Simulation summary

Crystal; Symmetry; Case; Functional; Remark; Result; experiment
elpasolite Cs2KAlF6; -; -; DFT-r2SCAN; -; "density ρ 4.257 g/cc; average nearest-neighbor distance 2.170 Å; a 8.861 Å; average distance from the F site to its first coordination shell 1.826 Å"; -
cubic Fe3Ga; Pm-3n, #223; -; DFT-r2SCAN; -; "density ρ 7.99 g/cc; E_coh per atom 4.26 eV atom⁻¹; DOS at the Fermi level 0.542 per eV per atom"; -
tetragonal La23GdO32Cl8; P4mm, #99; -; DFT-r2SCAN; -; "density ρ 5.54 g/cc; energy relative to the most stable decomposition products 66 meV per atom; E_coh per atom 6.61 eV atom⁻¹"; -
amorphous Fe73Nb14Ta13; -; -; DFT-r2SCAN; a learned potential made the glass; "density ρ 9.501 g/cc; mean coordination number 12.735; mean nearest-neighbour bond distance 2.690 Å; formation energy per atom (E_form) 0.137 eV atom⁻¹"; -
tetragonal CaPt3B; P4mm, #99; -; DFT-r2SCAN; -; "density ρ 13.45 g/cc; average nearest-neighbor distance 2.265 Å; a 3.987 Å; unit-cell edge length c 4.940 Å; Ca-site bond length averaged over the 16 nearest neighbours 3.103 Å"; -
monoclinic SnBi2; C2/m, #12; -; r2SCAN+rVV10; -; density ρ 9.33 g/cc; -
cubic ruthenium aluminide; P2_13, #198; -; DFT-r2SCAN; -; "density ρ 7.693 g/cc; average nearest-neighbor distance 2.451 Å; a 4.799 Å; Ru-site bond length averaged over the 7 nearest neighbours 2.574 Å"; RuAl (CsCl type (B2), Pm-3m): density 7.87 g/cm³ (theoretical density)
triclinic TiSnWO7; P-1, #2; -; r2SCAN+rVV10; -; "density ρ 6.73 g/cc; energy relative to the most stable decomposition products 14 meV per atom; E_coh per atom 6.19 eV atom⁻¹"; -
orthorhombic ScAlGa; Cmcm, #63; -; DFT-r2SCAN; -; "density ρ 4.327 g/cc; average nearest-neighbor distance 2.685 Å; a 3.943 Å; cell length b 9.924 Å; unit-cell edge length c 5.557 Å; Ga-site bond length averaged over the 9 nearest neighbours 2.771 Å"; -
YAuO3; Pbcm; -; DFT-r2SCAN; -; density ρ 8.29 g/cc; -
glassy Hf0.9Al0.05La0.05Ox; -; -; r2SCAN+rVV10; a learned potential made the glass; density ρ 9.04 g/cc; -
tetragonal MgCu5Cd4; P4/m, #83; -; DFT-r2SCAN; -; "density ρ 8.46 g/cc; energy relative to the most stable decomposition products 75 meV per atom; E_coh per atom 2.52 eV atom⁻¹; DOS at the Fermi level 0.27 per eV per atom"; -
monoclinic vanadium diselenide; C2/m, #12; -; r2SCAN+rVV10; -; density ρ 5.50 g/cc; -
trigonal V6O; P-31m, #162; -; DFT-r2SCAN; -; "density ρ 6.172 g/cc; average nearest-neighbor distance 1.984 Å; a 4.646 Å; unit-cell edge length c 4.629 Å; average distance from the V site to its first coordination shell 1.984 Å"; -
Ag2AlBO4; P-1; -; DFT-r2SCAN; -; "density ρ 5.74 g/cc; energy relative to the most stable decomposition products 78 meV per atom; E_coh per atom 5.22 eV atom⁻¹"; -
Ti3AgN2; P63/mmc; -; DFT-r2SCAN; -; "density ρ 6.324 g/cc; average nearest-neighbor distance 2.203 Å; a 3.014 Å; unit-cell edge length c 18.66 Å; Ag-site bond length averaged over the 12 nearest neighbours 2.968 Å"; -
monoclinic Cr2ZrS4; C2/m, #12; spins alternating (100) planes; DFT-r2SCAN; -; "density ρ 4.141 g/cc; average nearest-neighbor distance 2.437 Å"; -
orthorhombic Ra5Rh14B10; Fmmm, #69; -; DFT-r2SCAN; -; "density ρ 10.28 g/cc; energy relative to the most stable decomposition products 58 meV per atom; E_coh per atom 5.38 eV atom⁻¹; DOS at the Fermi level 0.22 per eV per atom"; -
Tl4Bi; R-3m; -; DFT-r2SCAN; -; "density ρ 11.11 g/cc; energy relative to the most stable decomposition products 54 meV per atom; E_coh per atom 2.09 eV atom⁻¹; DOS at the Fermi level 0.49 per eV per atom"; -
rhombohedral Mg4N2ClI; R-3m, #166; -; DFT-r2SCAN; -; "density ρ 3.811 g/cc; average nearest-neighbor distance 2.374 Å; a 3.405 Å; unit-cell edge length c 37.43 Å; Mg-site bond length averaged over the 3 nearest neighbours 2.198 Å"; -
columbite-type manganese metavanadate; -; -; r2SCAN+U; -; "density ρ 4.52 g/cc; energy relative to the most stable decomposition products 13 meV per atom"; -
amorphous In43Ga39Sn18 oxide; -; -; r2SCAN+rVV10; a learned potential made the glass; "density ρ 6.256 g/cc; Young's modulus E 116.582 GPa; average cation coordination number 5.252; mean nearest-neighbour bond distance 2.049 Å; formation energy per atom (E_form) -1.863 eV atom⁻¹"; -
tetragonal Mg4InPSe4; I4/mmm, #139; -; r2SCAN+rVV10; -; "density ρ 3.86 g/cc; energy relative to the most stable decomposition products 208 meV per atom; E_coh per atom 3.47 eV atom⁻¹; DOS at the Fermi level 0.09 per eV per atom"; -
glassy Zr0.67Ti0.25Ta0.08O2.04; -; -; r2SCAN+rVV10; a learned potential made the glass; density ρ 5.47 g/cc; -